Simulation summary

the cadmium arsenide CdAs2 in I4122 was studied in PBE+D3(BJ), where its unit-cell volume (Z = 4) equals 296.3 Å³ and its volume per atom equals 24.69 Å³.

Within DFT-PBEsol, MnP-type NiSi is found to have a volume of the unit cell of 94.46 Å³, a number of formula units Z of 4 and a volume per atom of 11.81 Å³.